First-principles data

With r²SCAN, we obtain for BaNi2Si2 (Cmcm) an average second-order on-site IFC of Ba atoms of 60 N/m, an average second-order on-site IFC of Ni atoms of 159 N/m and an average second-order on-site IFC of Si atoms of 169 N/m.